Simulation summary

r2SCAN with HSE06 band edges run on BaSr4Au2O8 [I4/mmm], Li on Sr's site (remark: further charges may be stable) finished: unpaired electrons (charge 0) = 1, unpaired electrons (charge -1) = 0.00
r2SCAN+rVV10 with HSE06 band edges run on defect chalcopyrite CdAl2Te4, Te-on-Cd antisite (remark: further charges may be stable) finished: unpaired electrons (charge +2) = 0.00, unpaired electrons (charge +1) = 1, unpaired electrons (charge 0) = 0.00, unpaired electrons (charge -2) = 0.00
r2SCAN+rVV10 with HSE06 band edges run on InSiTe [#166], Te monovacancy finished: unpaired electrons (charge 0) = 0.00, unpaired electrons (charge -1) = 1
r2SCAN with HSE06 band edges run on Ba6SrZr(BO3)6 [#148], Al on the Zr site (remark: further charges may be stable) finished: unpaired electrons (charge 0) = 1, unpaired electrons (charge -1) = 0.00